Simulation summary

With r²SCAN with HSE06 band edges, we obtain for the Ta self-interstitial (Ta$_{i}$) in corundum-type Ta$_{2}$Mg$_{4}$O$_{9}$ (remark: further charges may be stable) a transition level above valence band (+1/-1) of 5.09 eV and a transition level below conduction band (+1/-1) of 0.86 eV. Calculations on B on Si's site next to P on Si's site in Si2N2O (Cmc21) with HSE06 (remark: some electrons of B_Si–P_Si(-4) may be the host's own; B_Si–P_Si(-4) may not be converged; the host may rearrange around B_Si–P_Si(-4)) yield a transition level above valence band (-2/-4) of 6.53 eV and a transition level below conduction band (-2/-4) of 0.08 eV. With r²SCAN with HSE06 band edges, we obtain for Se at the P position (SeP) in gamma-manganese tetraphosphide (site 4a at 0.2 0.25 0.44) (remark: further charges may be stable) a transition level above valence band (+1/0) of 1.15 eV and a transition level below conduction band (+1/0) of 0.57 eV. Calculations on a Zn–Ga defect pair (ZnIn–GaIn) in c-indium sesquioxide with HSE06 (remark: the host may rearrange around Ga_In–Zn_In(+1)) yield a transition level above valence band (+1/0) of 0.52 eV and a transition level below conduction band (+1/0) of 2.09 eV.